DFT results

Compound & Space group & System & Method & Result \\
\hline
tetragonal TiPt2Zn & I4/mmm, tetragonal & - & r²SCAN & reflectance (450 nm) 51 %; reflectance (550 nm) 56 %; reflectance (633 nm) 54 %; reflectance (650 nm) 53 % \\
orthorhombic LaSc2Ga4 & Immm, orthorhombic & - & r²SCAN & mean interband ε2 from 800 to 2500 nm 26 \\
monoclinic GdPaRh2 & P21/m, monoclinic & - & r²SCAN & mean Bader charge (Gd) 1.44 e; mean Bader charge (Pa) 1.42 e; mean Bader charge (Rh) -1.43 e \\
tetragonal Y3Si2 & P4/mbm, tetragonal & - & r²SCAN & formation energy -0.8 eV/atom \\
orthorhombic Hf2ZnGe4 & Cmcm, orthorhombic & - & r²SCAN & states at Fermi level with spin-orbit coupling 0.20 per eV per atom \\
Ca2TeI2 & R-3m & - & r2SCAN+rVV10 & nearest neighbours (Ca–I) 3.13 Å; nearest neighbours (Ca–Te) 3.18 Å \\
zinc blende GaAs & F-43m, cubic & hafnium substituting for gallium (HfGa), in the growth that favours it most & r2SCAN with HSE06 band edges & formation energy with Fermi level at valence band top (charge +1) 1.32 eV; formation energy with Fermi level at valence band top (charge 0) 2.57 eV; formation energy with Fermi level at valence band top (charge -1) 4.42 eV \\
orthorhombic Ca3Au2Zn3 & Cmcm, orthorhombic & - & r²SCAN & absorption of a small sphere in water (400 to 700 nm) 27 μm²/μm³; absorption of a small sphere in water (700 to 1350 nm) 4.4 μm²/μm³ \\